Calculated properties

r2SCAN+rVV10 shifted to the HSE06 gap gives BaCu2Te2Se6 [P-1] a long-wavelength refractive index of 4.83, a clamped-ion dielectric permittivity ε(∞) of 23.4, a n at 589 nm of 3.34, a long-wavelength Δn of 3.212, an optical birefringence at 589 nm of 2.594 and a direct absorption edge (α = 1 μm⁻¹) of 0.56 eV. r2SCAN shifted to the HSE06 gap predicts that SnGeF6 [C2/m] has a long-wavelength refractive index of 1.66, a clamped-ion dielectric permittivity ε(∞) of 2.76, a n at 589 nm of 1.69, a long-wavelength Δn of 0.035, an optical birefringence at 589 nm of 0.036 and an Abbe's number of 36. r2SCAN shifted to the HSE06 gap predicts that NaBa2ReO6 [Fm-3m] has a long-wavelength refractive index of 2.15, a clamped-ion dielectric permittivity ε(∞) of 4.63, a n at 589 nm of 2.25, an Abbe's number of 16, a direct absorption edge (α = 1 μm⁻¹) of 3.69 eV and a calculated E_onset − E_g of 0.39 eV. r2SCAN+U shifted to the HSE06 gap predicts that CaCoF4 [I41/a] has a long-wavelength refractive index of 1.51, a clamped-ion dielectric permittivity ε(∞) of 2.27, a n at 589 nm of 1.52, a long-wavelength Δn of 0.002, an optical birefringence at 589 nm of 0.002 and an Abbe's number of 81.